Calculated properties

Zn10Ag2Y (#69) / r2SCAN / interband contribution to ε2 at 3 eV: 15 / interband contribution to ε2 at 5 eV: 4.6
HgCu2GeSeS3 (#8), mobile electrons / r2SCAN + spin-orbit coupling (remark: The undoped crystal's own electrons and holes change the coefficient by 10 μV/K or more up to 10¹⁸ per cm³ at 600 K and up to 10¹⁹ at 900 K, and the second set's often at heavier doping and lower temperature too. Those values hang on the gap, and on giving electrons and holes the same relaxation time. r2SCAN usually makes a gap too narrow. HSE06 gives these bands a gap of 0.95 eV) / S (300 K, doping 1e+18 cm⁻³): -179 μV/K / S (300 K, doping 1e+19 cm⁻³): -66 μV/K / S (300 K, doping 1e+20 cm⁻³): -40 μV/K
GaTl5Cl8 (#216) / r2SCAN+rVV10 / calculated lowest direct bandgap: 3.77 eV / calculated energy gap including spin-orbit interaction: 3.52 eV
Al3Ni2Co (#123) / r2SCAN + spin-orbit coupling / μ_orb of Ni (spins ∥ c): 0.003 μ_B / orbital moment μL of Ni for spins parallel to the a axis: 0.008 μ_B
ZrRb4O4 (#2) / r2SCAN / calculated lowest direct bandgap: 3.34 eV
VNbMg2O6 (#146) / r2SCAN+U / cell volume per atom: 10.6 A^3/atom
MnCu5Br12 (#12) / r2SCAN+U+rVV10 shifted to the HSE06 gap / refractive index for 589 nm light polarised at an angle of 6° to the a-axis: 2.28 / principal refractive index at 589 nm (axis nearly normal to the ab plane): 2.53 / refractive index at 589 nm for light polarized at 6° to b: 3.70
RhPd3Bi2O8 (#2) / r2SCAN / lightness in the CIE L*a*b* color space: 60 / CIELAB a*: 0.00 / yellowness (b*): -2 / CIELAB chroma: 2
CaRbH3 (#221), Ag atom occupying a Ca lattice site, site fraction 1/8 / LAK / net spin magnetic moment per cell: 1 μ_B / highest spin magnetic moment among all atomic sites: 0.249 μ_B
Ni3Y2 (#64) / SevenNet-0 (machine-learned potential) / G_VRH: 25.03 GPa / Hill-averaged Young's modulus: 69.34 GPa / Poisson's ratio νH in the Hill approximation: 0.385 / longitudinal sound velocity vl (polycrystalline): 4.487 km s⁻¹ / shear sound speed (polycrystalline): 1.942 km s⁻¹ / elastic Debye temperature θD: 250.6 K
ye'elimite (Ca4Al6O16S) (#217) / r2SCAN / G: 28.4 GPa / Young's modulus E: 77.3 GPa / Poisson's ratio: 0.36 / mass density: 2.70 g/cm^3 / bulk modulus: 93.7 GPa / elastic anisotropy index Aᵁ: 1.1 [experimental value: Ca4Al6O16S (cubic): density 2.61 g/cm³]
Ca2Ag3GaAl4 (P-4m2) / r2SCAN / 450 nm reflectance: 51 % / 550 nm reflectance: 61 % / 633 nm reflectance: 58 % / 650 nm reflectance: 58 %
PuPtCd2O6 (#12) / r2SCAN+U / unsigned on-site spin magnetic moment (Pt, w/ SOC): 0.25 μ_B / unsigned on-site spin magnetic moment (Pu, w/ SOC): 2.32 μ_B / unsigned on-site spin magnetic moment (O, w/ SOC): 0.10 μ_B / net spin moment with SOC: 2.05 μB per formula unit
CsS2 (I-42d) / HSE06 / calculated lowest direct bandgap: 2.82 eV / calculated energy gap including spin-orbit interaction: 2.80 eV
Ga2YLa (#225) / r2SCAN / Re(ε) at 633 nm: -6.9 / dielectric loss factor ε″ at 633 nm wavelength: 28
YBaKB6O12 (#146) / r2SCAN / E_hull: 17 meV atom⁻¹ / E_coh: 6.60 eV atom⁻¹ / mass density: 3.31 g/cm^3
CuFe4Ta (#216) / r2SCAN / calculated energy gap including spin-orbit interaction: 0.00 eV
InRb3P2 (#2) / r2SCAN+rVV10 / Pugh's ratio B/G: 2.03 / speed of sound (longitudinal): 2.94 km s⁻¹ / speed of sound (transverse waves): 1.61 km s⁻¹ / average acoustic velocity: 1.79 km s⁻¹ / ΘD: 164 K / κL,min: 0.32 W m-1 K-1
Ti4CoCu (P4/mmm), +1% biaxial strain in the (110) plane / EAM (force field) (remark: doubtful: it relaxed to a cell whose proportions differ from the given one's by over 8%) / cell volume per atom: 15.7 A^3/atom
Sc3BiS6 (#11) / HSE06 + spin-orbit coupling / Seebeck coeff. (intrinsic, 2nd most conductive direction, 900 K): 894 μV/K / undoped Seebeck coefficient along the third-best conducting direction at 900 K: 900 μV/K
GdKTe4 (#125) / r2SCAN+rVV10 / compression modulus: 31 GPa
SrCoZnP (P4/nmm) / r2SCAN+rVV10 / d(log moment)/d(log volume): 2.25 / bulk modulus: 59.4 GPa
Pd5Sc (#191) / r2SCAN / compression modulus: 155 GPa
RbW3Cl9 (P-3) / r2SCAN+U / unsigned on-site spin magnetic moment (W, w/ SOC): 1.53 μ_B